DFT results

compound, space group, system, method, remark, electronic heat capacity coefficient γ [mJ/(mol K²)], measured
Ti5Ru3, P4/mmm, -, PBEsol+DMFT, -, 15.336, -
IrNi₂Sb₆, P3̄1m, "(101̄0) surface plane, film 11.5 angstroms in thickness", PBEsol+DMFT, -, 12.753, -
SrIrNiSb₂, P4/nmm, -, PBEsol+DMFT, -, 7.250, -
Mn₃Ir, P6₃/mmc, at a pressure of 2 GPa, PBEsol+DMFT, -, 19.288, -
V2Sn, I4/mmm, -, PBEsol+DMFT, -, 7.035, -
NiPdZn₁₀, Imm2, -, PBEsol+DMFT, -, 8.60, -
NiSc2S4, Fd-3m, -, PBEsol+DMFT, not the ground state, 47.243, -
CaMnRhP₂, I4̄m2, -, PBEsol+DMFT, -, 6.255, -
Ba2RuRhGe2, P-4m2, +0.5% uniaxial strain along [100], PBEsol+DMFT, -, 8.490, -
Ti₃Te₂Se, R32, -, PBEsol+DMFT, -, 3.372, -
HfNbMn2, Fm-3m, "(110) surface, 4.3 Å film", PBEsol+DMFT, -, 48.24, -
A15 Nb₃Au, -, -, PBEsol+DMFT, -, 21.100, Sommerfeld coefficient = 22.84 mJ/(mol K²) (A15)
NbVSe₅, C2, -, PBEsol+DMFT, -, 9.688, -
ScRuCoP₂, I4̄m2, "(100) surface plane, film 5.7 angstroms in thickness", PBEsol+DMFT, -, 11.005, -
Pt4Pd6LiCu, I4/mmm, -, PBEsol+DMFT, -, 38.62, -
Co₅Cu, P6̄m2, -, PBEsol+DMFT, -, 75.06, -